tetragonal Tl2CdBr2F2 in I4/mmm, No. 139 by r2SCAN+rVV10 => distance to the convex hull 22 meV atom⁻¹, cohesive energy per atom 3.15 eV/atom, calculated density 7.17 g/cm³, formation energy per atom including spin-orbit coupling -1.554 eV/atom
trigonal K3NaFe2O8 in P-3m1, No. 164 by r2SCAN+U => distance to the convex hull 88 meV atom⁻¹, calculated density 2.92 g/cm³
RbMnScF6 in P312 by r2SCAN+U => distance to the convex hull 40 meV atom⁻¹, calculated density 3.08 g/cm³
tetragonal AcPa2NpO8 in I-4m2, No. 119 by r2SCAN => distance to the convex hull 38 meV atom⁻¹, cohesive energy per atom 7.47 eV/atom, calculated density 10.28 g/cm³, formation energy per atom including spin-orbit coupling -3.858 eV/atom
cubic AlNb4Te4Se4 in F-43m, No. 216 by r2SCAN+rVV10 => distance to the convex hull 0.0 meV atom⁻¹, cohesive energy per atom 4.79 eV/atom, calculated density 6.15 g/cm³, formation energy per atom including spin-orbit coupling -0.807 eV/atom
Sr2Cu(BO3)2 in C2/m by r2SCAN+U => distance to the convex hull 6 meV atom⁻¹, calculated density 4.55 g/cm³
monoclinic Na2LaYTe4 in P2/m, No. 10 by r2SCAN+rVV10 => distance to the convex hull 7 meV atom⁻¹, cohesive energy per atom 4.21 eV/atom, calculated density 4.98 g/cm³, formation energy per atom including spin-orbit coupling -1.597 eV/atom
C14H17BrN2 in P21 by r2SCAN+rVV10 => distance to the convex hull 138 meV atom⁻¹, cohesive energy per atom 4.77 eV/atom, calculated density 1.49 g/cm³
Cu2MnZrS4 in I-42m by r2SCAN => distance to the convex hull 61 meV atom⁻¹, cohesive energy per atom 4.56 eV/atom, calculated density 4.10 g/cm³
Hg2SiTe4 in I-4 by r2SCAN+rVV10 => distance to the convex hull 0.0 meV atom⁻¹, cohesive energy per atom 2.48 eV/atom, calculated density 6.96 g/cm³, formation energy per atom including spin-orbit coupling -0.153 eV/atom
monoclinic SrCu2F6 in C2/m, No. 12 by r2SCAN+U => distance to the convex hull 32 meV atom⁻¹, calculated density 4.26 g/cm³
triclinic MnTaO3F in P-1, No. 2 by r2SCAN+U => distance to the convex hull 44 meV atom⁻¹, calculated density 6.48 g/cm³, formation energy per atom including spin-orbit coupling -2.943 eV/atom
monoclinic K3NaFeCl6 in C2/c, No. 15 by r2SCAN+U+rVV10 => distance to the convex hull 0.0 meV atom⁻¹, calculated density 2.43 g/cm³ [expt.: K3NaFeCl6 (rinneite, R-3c): density = 2.3 g/cm³]
hexagonal ScInS2 in P6_3/mmc, No. 194 by r2SCAN => distance to the convex hull 42 meV atom⁻¹, cohesive energy per atom 4.59 eV/atom, calculated density 4.13 g/cm³
tetragonal RbBr2F in P4/mmm, No. 123 by r2SCAN+rVV10 => distance to the convex hull 5 meV atom⁻¹, cohesive energy per atom 2.65 eV/atom, calculated density 3.81 g/cm³
Sr3Pa2MgP6 in C2/m by r2SCAN+rVV10 => distance to the convex hull 46 meV atom⁻¹, cohesive energy per atom 4.86 eV/atom, calculated density 5.14 g/cm³, formation energy per atom including spin-orbit coupling -1.319 eV/atom
Ag2InAlTe4 in I-4 by r2SCAN+rVV10 => distance to the convex hull 0.0 meV atom⁻¹, cohesive energy per atom 3.20 eV/atom, calculated density 5.66 g/cm³, formation energy per atom including spin-orbit coupling -0.353 eV/atom
orthorhombic Rb2PtAs2 in Cmcm, No. 63 by r2SCAN+rVV10 => distance to the convex hull 0.0 meV atom⁻¹, cohesive energy per atom 3.38 eV/atom, calculated density 5.73 g/cm³, formation energy per atom including spin-orbit coupling -0.582 eV/atom
NaPuO4 in P21/c by r2SCAN => distance to the convex hull 37 meV atom⁻¹, cohesive energy per atom 4.96 eV/atom, calculated density 6.34 g/cm³, formation energy per atom including spin-orbit coupling -2.423 eV/atom
tetragonal CaAgInF6 in P4_2nm, No. 102 by r2SCAN => distance to the convex hull 37 meV atom⁻¹, cohesive energy per atom 4.30 eV/atom, calculated density 4.39 g/cm³
tetragonal KPa2O5F in P4/mmm, No. 123 by r2SCAN => distance to the convex hull 67 meV atom⁻¹, cohesive energy per atom 6.79 eV/atom, calculated density 6.06 g/cm³, formation energy per atom including spin-orbit coupling -3.622 eV/atom
monoclinic C11H13N5NiOS4 in P2_1, No. 4 by r2SCAN+rVV10 => distance to the convex hull 189 meV atom⁻¹, cohesive energy per atom 4.67 eV/atom, calculated density 1.81 g/cm³
triclinic C14H14IN3O2 in P-1, No. 2 by r2SCAN+rVV10 => distance to the convex hull 366 meV atom⁻¹, cohesive energy per atom 4.77 eV/atom, calculated density 1.81 g/cm³, formation energy per atom including spin-orbit coupling 0.001 eV/atom
K2AgNbO4 in I-4 by r2SCAN => distance to the convex hull 76 meV atom⁻¹, cohesive energy per atom 4.81 eV/atom, calculated density 3.97 g/cm³